DFT results

[rev-vdW-DF2] AgInSTe (I2₁2₁2₁): unit cell volume (16 atoms) = 470.2 Å³, volume per atom = 29.39 Å³